{"compound": "Cu₂ZnBr₄", "space_group": "No. 121", "method": "r²SCAN+rVV10", "unit-cell volume [Å³]": 342.9, "number of atoms in the cell": 14}
{"compound": "Sc₄CSeS₂", "space_group": "No. 65", "method": "r²SCAN", "conventional cell volume [Å³]": 273.0, "number of atoms in the cell": 16}
{"compound": "YTaAl₄", "space_group": "No. 216", "method": "PBEsol", "unit cell volume (24 atoms) [Å³]": 418.6, "volume per atom [Å³]": 17.44}
{"compound": "Na₂TaNbN₄", "space_group": "No. 10", "method": "r²SCAN", "conventional cell volume [Å³]": 95.20, "number of formula units Z": 1}
{"compound": "Sr₃Ca₃Ga₄As₈", "space_group": "No. 5", "method": "r²SCAN+D3(BJ)", "volume of the unit cell [Å³]": 906.9, "number of atoms in the cell": 36}
{"compound": "Sc₅PTe₄", "space_group": "No. 71", "method": "HSE06", "unit cell volume (20 atoms) [Å³]": 475.4}
{"compound": "Ca₂Rh₅Sn₄", "space_group": "No. 69", "method": "r²SCAN", "cell volume V [Å³]": 932.8, "number of atoms in the cell": 44}
{"compound": "K2LiAgTe2", "space_group": "Ibam", "method": "r²SCAN+rVV10", "unit-cell volume (24 atoms) [Å³]": 709.2}